First-principles data

AuSbTe [#15] | PET-OMAD-S (machine-learned potential) (remark: doubtful: it relaxed to a cell whose proportions differ from the given one's by over 8%) | volume of the conventional unit cell (24 atoms): 617.6 Å³
CoRh2Ir [Pmm2] | PET-OMat-S (machine-learned potential) | unit cell volume (4 atoms): 54.32 Å³
monoclinic wolframite-type CuWO4 [#13] | HSE (remark: not the ground state) | unit cell volume (12 atoms): 131.9 Å³
K2NaTlP2 [#72] | r²SCAN+rVV10 | unit cell volume: 661.0 Å³ | number of formula units Z: 4 | volume per atom: 27.54 Å³
EuMoO4 [I41/a] | r²SCAN+U | volume of the unit cell: 329.8 Å³ | number of formula units Z: 4
Li3Mo2N4 [#187] | r²SCAN | volume of the unit cell (Z = 2): 163.6 Å³
LiNi4Au2Cd [#47] | PET-OMat-S (machine-learned potential) | unit cell volume: 111.7 Å³ | number of atoms in the cell: 8
half-Heusler ZrPdGe | r²SCAN+rVV10 | volume of the conventional unit cell: 228.6 Å³ | number of atoms in the cell: 12 | volume per atom: 19.05 Å³
Ni6SiO8 [#225] | HSE | conventional cell volume (60 atoms): 565.2 Å³
Mn2OSe [#122] | r²SCAN (remark: not the ground state) | conventional cell volume: 297.2 Å³ | number of formula units Z: 4 | volume per atom: 18.58 Å³
Rh3IrAl4 [#123] | MS1 | conventional cell volume (8 atoms): 105.7 Å³
La2NiZn [#38] | r²SCAN | unit cell volume: 204.5 Å³ | number of formula units Z: 2
YScN2 [C2/m] | GGA-PBEsol | cell volume V: 204.3 Å³ | number of atoms in the cell: 16 | volume per atom: 12.77 Å³
HfTa [P-3m1] | rSCAN | unit cell volume: 80.42 Å³ | number of formula units Z: 2
Ba2Ag2Br [R-3m] | r²SCAN+rVV10 | volume of the conventional unit cell (hexagonal axes): 505.1 Å³ | number of formula units Z: 3 | volume per atom: 33.67 Å³
Mo3Si4 [#139] | optPBE-vdW | conventional cell volume (14 atoms): 197.5 Å³